First-principles data

At the DFT (LDA) level, Zn6S5O (Pm) (remark: doubtful: it includes the strain energy of another functional's geometry) shows an enthalpy of mixing ΔH_mix from the R3m end members ZnO and ZnS of 60.96 meV/atom.